DFT results

amorphous Si77Y13Mg5Ta5 oxynitride with 17% N by r²SCAN (remark: a learned potential made the glass) → formation energy -2.637 eV per atom
glassy Te0.561Si0.16Se0.149Ga0.13 by r2SCAN+D3 (remark: a learned potential made the glass) → formation energy -0.142 eV per atom
glassy Y0.45Si0.43Mg0.12O1.66 by r²SCAN (remark: a learned potential made the glass) → formation energy -3.339 eV per atom
glassy silicon aluminum tantalum oxynitride (Si0.42Al0.29Ta0.29O1.24N0.507) by r²SCAN (remark: a learned potential made the glass) → formation energy -2.348 eV per atom
amorphous Y32Si28Mg27Al13 oxide by r²SCAN (remark: a learned potential made the glass) → formation energy -3.252 eV per atom
glassy Se0.83Ge0.17 by r2SCAN+D3 (remark: a learned potential made the glass) → formation energy -0.060 eV per atom
glassy S-As (20 at.% As, balance S) by r2SCAN+D3 (remark: a learned potential made the glass) → formation energy 0.0196 eV per atom
glassy Si0.57Y0.33Ta0.1O1.88 by r²SCAN (remark: a learned potential made the glass) → formation energy -3.207 eV per atom
glassy Se0.69As0.31 by r2SCAN+D3 (remark: a learned potential made the glass) → formation energy -0.005 eV per atom
glassy Se0.56As0.44 by r2SCAN+D3 (remark: a learned potential made the glass) → formation energy -0.028 eV per atom
amorphous Si73Al22Ti5 oxynitride with 24% N by r²SCAN (remark: a learned potential made the glass) → formation energy -2.450 eV per atom
glassy silicon yttrium aluminum lanthanum oxynitride (Si0.67Y0.12Al0.11La0.1O1.548N0.191) by r²SCAN (remark: a learned potential made the glass) → formation energy -2.879 eV per atom